Simulation summary

UGaBa2O6 (space group Fm-3m) by r2SCAN+U => field gradient's asymmetry (O) 0.00, quadrupole coupling size (O) 2.11 MHz, highest NQR line (O) 0.632 MHz